First-principles data

We ran rVV10 on orthorhombic F6 N1 O2 Pt1 [Cmmm] and found that its volume of the conventional unit cell is 258.9 Å³ and its number of atoms in the cell is 20.

We ran r2SCAN+rVV10 on monoclinic Br1 Cl1 I1 Rb1 [P21/m] and found that its volume of the conventional unit cell (Z = 2) is 291.1 Å³.

When Ba6HfO8 [Fm-3m] is calculated with PET-MAD-S 1.6+D3(BJ) (machine-learned potential), the volume of the conventional unit cell (60 atoms) is 1229 Å³.

When KFeSc2S5 [P3m1] is calculated with r²SCAN, the volume of the conventional unit cell is 191.9 Å³ and the number of formula units Z is 1.

When orthorhombic Mg1 Se1 Te2 V2 [Ama2] is calculated with r2SCAN+rVV10, the volume of the conventional unit cell (Z = 4) is 531.1 Å³.

When 1T-NbSe2 [P-3m1] is calculated with LDA, the volume of the conventional unit cell is 61.02 Å³ and the number of atoms in the cell is 3.

When hexagonal Al3 Hf2 Pt1 [P63/mmc] is calculated with r²SCAN, the volume of the conventional unit cell is 201.2 Å³ and the number of formula units Z is 2.

When In4BiSb3 [P-43m] is calculated with r²SCAN, the volume of the conventional unit cell (8 atoms) is 288.4 Å³ and the volume per atom is 36.06 Å³.

When trigonal Ag2 Ba1 Mg1 O8 P2 [P-3] is calculated with GGA-PBEsol, the volume of the conventional unit cell (14 atoms) is 173.9 Å³.

We ran r2SCAN+rVV10 on Li3PaTe4 [P2/c] and found that its volume of the conventional unit cell is 437.4 Å³ and its number of atoms in the cell is 16.

When tetragonal Cu2 Fe1 [I4/mmm] is calculated with r²SCAN, the volume of the conventional unit cell (6 atoms) is 70.02 Å³.

We ran MACE-MPA-0 (machine-learned potential) on orthorhombic ordered Zr0.75Ti0.25Se2 [Cmmm] and found that its volume of the conventional unit cell (24 atoms) is 634.3 Å³ and its volume per atom is 26.43 Å³.